Calculated properties

HSE06 with spin-orbit coupling run on Si2Te in Cmcm finished: inversion energy by HSE06 (negative if inverted) = 0.43 eV, band gap by HSE06 with spin-orbit coupling = 0.03 eV, topological band gap by HSE06 = 0.00 eV